DFT results

r2SCAN meta-GGA run on orthorhombic La2S5Ti (space group Pnma) finished: isochoric specific heat at 298 K = 0.376 J/(g K)
r²SCAN shifted to the HSE06 gap run on orthorhombic In2MnO8Pu (space group Cmmm) finished: refractive index at long wavelengths = 2.46, electronic permittivity = 6.04, refractive index at 589 nm = 2.78, birefringence at long wavelengths = 0.466, birefringence at 589 nm = 0.613, onset of direct absorption at 1 per μm = 2.20 eV
r²SCAN+rVV10 run on MgV2O6(001) [C2/m] on TiO2(101) [P4_2/mnm] finished: work of separation = 1.66 J/m², shortest distance across = 1.88 Å, interface dipole = -1.29 eV
r²SCAN+rVV10 run on SrLa4Y3Se8 (space group R-3m) finished: absorption of a small sphere in water (400 to 700 nm) = 34 μm²/μm³, absorption of a small sphere in water (700 to 1350 nm) = 20 μm²/μm³
WC run on rhombohedral AuCs2I (space group R3m) finished: volume = 50.4 Å³ per atom
PBE0 run on monoclinic B3Cd4GdO10 (space group Cm) finished: formation energy = -2.10 eV per atom
r²SCAN+rVV10 run on hexagonal KSbSn (space group P6_3mc) finished: mean Bader basin volume (K) = 23.8 Å³, mean Bader basin volume (Sn) = 39.8 Å³, mean Bader basin volume (Sb) = 44.2 Å³
HSE06+SOC run on Bi4TeS5 (space group C2/m), electrons finished: Seebeck coefficient at 300 K (doping 1e+18 per cm³) = -383 μV/K, Seebeck coefficient at 300 K (doping 1e+19 per cm³) = -206 μV/K, Seebeck coefficient at 300 K (doping 1e+20 per cm³) = -64 μV/K
r2SCAN meta-GGA run on orthorhombic Hf2ScZr (space group Imm2) finished: interband ε2 (3 eV) = 18, interband ε2 (5 eV) = 6.7
HSE06+SOC run on barite-type barium selenate, hole-type charge carriers (remark: The holes are so heavy that they may hop rather than move in bands, which the calculation assumes) finished: Seebeck coefficient at 900 K (doping 1e+18 per cm³) = 869 μV/K, Seebeck coefficient at 900 K (doping 1e+19 per cm³) = 671 μV/K, Seebeck coefficient at 900 K (doping 1e+20 per cm³) = 472 μV/K, Seebeck coefficient at 900 K (doping 1e+21 per cm³) = 276 μV/K
r2SCAN meta-GGA run on NiIr (space group R-3m) finished: volume = 12.7 Å³ per atom
r²SCAN+rVV10 run on monoclinic MnNi2Te3 (space group P2_1/m) (remark: the magnetic order is undecided) finished: magnetic moment = 0.42 μB per atom
r²SCAN with HSE06's shift run on non-crystalline Se-Ge-Ga (18 at.% Ge and 14 at.% Ga, balance Se) (remark: a learned potential made the glass) finished: refractive index at 1550 nm = 2.483
GGA-PBEsol run on monoclinic Ge3O12SiZn4 (space group Cm), ε_biax = +2% in the (010) plane finished: energy relative to the unstrained cell = 2.560 meV/atom, mean in-plane stress, positive in tension = 1.661 GPa
GGA-PBEsol run on cubic ordered In0.875Al0.125P (space group F-43m), temperature: 300 finished: lattice thermal conductivity in its best direction at 300 K by the Boltzmann equation in PBEsol = 33.43 W/(m K), mean lattice thermal conductivity with one isotope of each element at 300 K by the Boltzmann equation in PBEsol = 33.61 W/(m K), share of the heat-carrying phonons' scattering that is by four-phonon collisions at 300 K by the Boltzmann equation in PBEsol = 21.0 %, free path beyond which half of the heat is carried at 300 K by the Boltzmann equation in PBEsol = 466.2 nm, lattice thermal conductivity along a at 300 K by the Boltzmann equation in PBEsol = 33.43 W/(m K), lattice thermal conductivity along b at 300 K by the Boltzmann equation in PBEsol = 33.43 W/(m K)
r²SCAN+rVV10 run on triclinic C14H8Br2N2O2Re (space group P-1) finished: distance to the next valence band of its spin = 0.21 eV
r2SCAN meta-GGA run on tetragonal Rh4YZn3 (space group P4/mmm) finished: interband ε2 (0.5 eV) = 57, interband ε2 (0.75 eV) = 37, interband ε2 (1 eV) = 28, interband ε2 (1.25 eV) = 18, interband ε2 (1.5 eV) = 15, interband ε2 (2 eV) = 20
r2SCAN meta-GGA run on tetragonal Ag3Au12Pt (space group P4/mmm) finished: mean interband ε2 from 800 to 2500 nm = 17
r2SCAN meta-GGA run on tetragonal Ca5Cu2N4 (space group P4/ncc) finished: shear modulus = 35.0 GPa, Young's modulus = 90.3 GPa, Poisson ratio = 0.29, density = 3.26 g/cm³, hydrostatic bulk modulus = 71.5 GPa, universal anisotropy index = 0.33
HSE06 hybrid DFT run on cubic Ba3GeO5 (space group P-43m) finished: Poisson's ratio (Hill average) = 0.350, longitudinal speed of sound in a polycrystal = 4.497 km/s, transverse speed of sound in a polycrystal = 2.163 km/s, elastic Debye temperature = 270.8 K
r2SCAN meta-GGA run on tetragonal Ga2GeS (space group I-42d), at a temperature of 600 K finished: median free path (heat carriers) = 49 nm, median speed (heat carriers) = 2.5 km/s, median lifetime (heat carriers) = 17 ps
r2SCAN meta-GGA run on MnAu2Zn6 (space group C2/m) finished: states at the Fermi level per eV per atom of its element (Mn 3d) = 0.52, states at the Fermi level per eV per atom of its element (Au 5d) = 0.072, states at the Fermi level per eV per atom of its element (Zn 3d) = 0.007
HSE06 hybrid DFT run on Cd2Ta2O7 (space group Fd-3m) finished: lattice thermal conductivity along a at 300 K by the Boltzmann equation in HSE06 = 1.96 W/(m K), lattice thermal conductivity along b at 300 K by the Boltzmann equation in HSE06 = 1.96 W/(m K), lattice thermal conductivity along c at 300 K by the Boltzmann equation in HSE06 = 1.96 W/(m K), free path beyond which half of the heat is carried at 300 K by the Boltzmann equation in HSE06 = 1.7 nm, mean lattice thermal conductivity with one isotope of each element at 300 K by the Boltzmann equation in HSE06 = 1.96 W/(m K), share of the heat-carrying phonons' scattering that is by four-phonon collisions at 300 K by the Boltzmann equation in HSE06 = 27.1 %
r²SCAN+U run on LuNiO3 (space group Imma) finished: nearest neighbours (Ni–O) = 1.91 Å, nearest neighbours (Lu–O) = 2.17 Å
r²SCAN shifted to the HSE06 gap+SOC run on orthorhombic Pb2RaSe3 (space group Immm) finished: refractive index at long wavelengths = 3.33, electronic permittivity = 11.1, refractive index at 589 nm = 4.14, birefringence at long wavelengths = 0.235, birefringence at 589 nm = 0.331, onset of direct absorption at 1 per μm = 1.41 eV
r2SCAN meta-GGA run on hexagonal GaMgN2Ti4 (space group P-6m2) finished: quadrupole coupling size (Ga) = 62.5 MHz, highest NQR line (Ga) = 31.2 MHz, field gradient Vzz (N) = 0.03 ×10²¹ V/m²
CCSD(T) embedded in RPA+ run on orthorhombic disilicon dinitride oxide, Ag interstitial migration, q = 0, unpaired electrons: 1 (remark: The program warned of lost_moment; The program warned of embedding_orbital_count_uncertain and lost_moment; this method missed its lab check) finished: migration barrier (along [0 0 1]) = 0.51 eV
r²SCAN with HSE06 band edges run on monoclinic BaO9Te4 (space group C2/c), C on the O site, 8f (0.01, 0.5, 0.06), growth conditions giving the lowest defect formation energy (remark: further charges may be stable) finished: formation energy with Fermi level at valence band top (charge +1) = 3.72 eV, formation energy with Fermi level at valence band top (charge 0) = 5.42 eV, formation energy with Fermi level at valence band top (charge -2) = 10.25 eV
r2SCAN meta-GGA run on orthorhombic La4N2Si (space group Cmcm) finished: elastic constant (C44) = 35.4 GPa, elastic constant (C55) = 41.9 GPa, elastic constant (C66) = 38.8 GPa
r2SCAN meta-GGA run on monoclinic Cd2F8Ru (space group C2/m) finished: energy above hull = 46 meV/atom, cohesive energy = 3.62 eV/atom, density = 5.15 g/cm³
r2SCAN meta-GGA run on trigonal Ir2Mg6Rh (space group P-3m1) finished: interband ε2 (0.5 eV) = 28, interband ε2 (0.75 eV) = 38, interband ε2 (1 eV) = 30, interband ε2 (1.25 eV) = 28, interband ε2 (1.5 eV) = 23, interband ε2 (2 eV) = 17
PBEsol+DMFT at 600 K with a fixed double counting, paramagnetic run on hexagonal Ga3Pm2Ru (space group P6_3/mmc) (remark: 4f levels left out; 4f moments left out) finished: paramagnet's gap by DMFT = 0.0 eV, mass enhancement by DMFT = 1.04, electronic heat capacity coefficient γ by DMFT, per formula unit = 5.6 mJ/(mol K²), instantaneous local moment by DMFT = 1.505 μB, lasting local moment by DMFT = 0.05 μB